Computed values

crystal & space group & case & functional & result \\
\hline
V & Im-3m & -1% biaxial strain in the (111) plane & TM & density of states within about 0.2 eV of the Fermi energy 1.785 states/eV per atom; mean Fermi velocity ⟨v$_F$⟩ 3.886 10⁵ m/s; energy relative to the unstrained structure 0.098 meV/atom; ⟨σ$_∥$⟩ (tension positive) -0.508 GPa \\
orthorhombic MnBa$_2$S$_3$ & Cmcm, #63 & - & r2SCAN+rVV10 & theoretical band gap 1.81 eV \\
Cs2GeBr5F & I4mm & - & hybrid DFT (HSE06) & theoretical band gap 2.31 eV \\
ottemannite Sn$_2$S$_3$ & Pnma, #62 & -1% biaxial strain in the (001) plane & r2SCAN+rVV10 & lowest ω$_{opt}$(Γ) (< 0 if imaginary) 34.09 1/cm \\
FrFeCr$_2$O$_8$ & P$\bar{3}$ & - & r2SCAN+U & magnetic moment per atom 0.00 μB/atom \\
Ba2Cu3Se2Te2 & I4/mmm & - & PET-OMAD-S (machine-learned potential) & heat of formation -0.64 eV/atom \\
triclinic TiPuF$_6$ & P-1, #2 & - & r2SCAN+U & energy above the convex hull 92 meV/atom; ρ 5.24 g cm⁻³; DFT+SOC formation energy -3.834 eV/atom \\
marcasite FeS$_2$ & - & at 300 K & DFT (r2SCAN) & phonon frequency below which 50% of the heat is carried 188 1/cm; phonon frequency below which 90% of the heat is carried 292 1/cm \\